We ran DFT (r2SCAN) on K₂CeUN₄ (space group P2/m) and found that its unit-cell volume (8 atoms) is 139.7 Å³ and its volume per atom is 17.46 Å³.
We ran PBE+D3(BJ) on ordered MoSe₀.₅Te₁.₅ (space group P3m1) and found that its cell volume V (6 atoms) is 137.9 Å³.